compound & symmetry & case & method & electronic DOS in a window of about ±0.4 eV centered on the Fermi energy [states/eV per atom] \\
\hline
ordered Cu$_{2}$Al$_{0.5}$Ga$_{0.5}$ & Pmc2$_{1}$, #26 & lattice fixed to that of Au$_{4}$AlGa & r2SCAN & 0.301 \\